Simulation summary

At the r²SCAN+U shifted to the HSE06 gap level, triclinic PbV$_2$(P$_2$O$_7$)$_2$ (P-1) shows an onset of direct absorption at 1 per μm of 3.30 eV, a computed onset above band gap of 0.12 eV, an onset of direct absorption at 10 per μm of 5.39 eV, a direct absorption at 589 nm of 0.00 per μm and an efficiency of an ideal solar cell 0.5 μm thick by direct absorption of 1.7 %.

At the r2SCAN meta-GGA level, cubic RhIrZnGe (F-43m) shows an elastic constant (C11) of 286 GPa, an elastic constant (C12) of 194 GPa and an elastic constant (C44) of 67.1 GPa.

At the GGA-PBEsol level, orthorhombic Ba$_2$LaTaO$_6$ (Pmm2) shows a formation energy of -3.07 eV/atom.

At the r²SCAN+rVV10 level, tetragonal Ag$_2$GaAlTe$_4$ (I-4) shows a mean phonon frequency (Ag) of 80 cm-1, a mean phonon frequency (Ga) of 161 cm-1, a mean phonon frequency (Al) of 280 cm-1 and a mean phonon frequency (Te) of 111 cm-1.

At the r²SCAN with HSE06 band edges level, a Vac$_{\mathrm{V}}$ center in ilmenite-type CuVO$_3$ (R-3) (at the chemical potential limit most favorable to the defect) (remark: further charges may be stable) shows a formation energy with Fermi level at valence band top (charge -5) of 6.78 eV.

According to r2SCAN meta-GGA, the (011) surface of Sc4ZnS2 (Cmcm) has a surface energy of 1.22 J/m2.

At the r2SCAN meta-GGA level, the (2-1-16) surface of Nb3BN (R-3) shows a surface energy of 2.53 J/m2.

At the r2SCAN meta-GGA level, Y2ScMg (P4mm) shows a formation energy of 0.00 eV/atom.

According to HSE06 hybrid DFT, Mg on Ti's site next to N on O's site in anatase TiO2 (I41/amd) has a metastable transition level above valence band (+4/+3) of 1.76 eV, a metastable transition level below conduction band (+4/+3) of 1.88 eV, a metastable transition level above valence band (+3/+2) of 2.07 eV, a metastable transition level below conduction band (+3/+2) of 1.58 eV, a metastable transition level above valence band (+2/+1) of 2.58 eV and a metastable transition level below conduction band (+2/+1) of 1.07 eV.

According to r2SCAN meta-GGA, WAlB (Cmcm) has a plasma frequency of 3.39 eV, a rms Fermi velocity of 5.29 ×10⁵ m/s, a resistivity times mean free path of 24.1 ×10⁻¹⁶ Ω m², a lowest plasma frequency of 2.19 eV, a highest plasma frequency of 4.28 eV and a resistivity times mean free path along best axis of 15.6 ×10⁻¹⁶ Ω m².

At the r²SCAN+rVV10 level, the tetragonal HfTe$_4$(001) surface (P4/nbm) shows a surface energy of 0.15 J/m2.

According to r²SCAN+rVV10, monoclinic AuSb$_3$S (P2$_1$/m) has an electrons per atom (filled shells, Au 5d) of 9.5, a band centre from the Fermi level (filled shells, Au 5d) of -5.63 eV, an electrons per atom (filled shells, Sb 5s) of 1.8, a band centre from the Fermi level (filled shells, Sb 5s) of -9.26 eV, an electrons per atom (filled shells, Sb 5p) of 3.1 and a band centre from the Fermi level (filled shells, Sb 5p) of -3.57 eV.

According to r2SCAN meta-GGA, orthorhombic FeCo$_2$ (Cmmm) has a plasma frequency of 7.10 eV, a rms Fermi velocity of 5.65 ×10⁵ m/s, a resistivity times mean free path of 7.25 ×10⁻¹⁶ Ω m², a lowest plasma frequency of 6.81 eV, a highest plasma frequency of 7.32 eV and a resistivity times mean free path along best axis of 6.41 ×10⁻¹⁶ Ω m².

According to r2SCAN meta-GGA, tetragonal BaRh$_2$GaAs (I4mm) has an electrons per atom (filled shells, Ba 5p) of 6.0, a band centre from the Fermi level (filled shells, Ba 5p) of -13.86 eV, an electrons per atom (filled shells, Rh 4d) of 8.4, a band centre from the Fermi level (filled shells, Rh 4d) of -2.80 eV, an electrons per atom (filled shells, Ga 4s) of 1.4 and a band centre from the Fermi level (filled shells, Ga 4s) of -6.44 eV.

At the r2SCAN meta-GGA level, the hexagonal Nb$_3$VSe$_6$(10-10) surface (P6$_3$22) (top layer half a plane of Nb$_2$Se$_4$, then Nb$_2$VSe$_4$) shows a surface energy of 1.25 J/m2.

At the r2SCAN meta-GGA level, tetragonal Ni$_5$Rh$_2$Cu (I4/mmm) shows a unscreened plasma energy of free electrons of 5.78 eV, a least unscreened plasma energy over polarisations of 5.34 eV, a plasmonic quality −ε1/ε2 at 633 nm of 0.76, a sunlight absorbed by an opaque piece of 25 %, a daylight through a 10 nm film of 18 % and a width of hyperbolic range of 0.00 eV.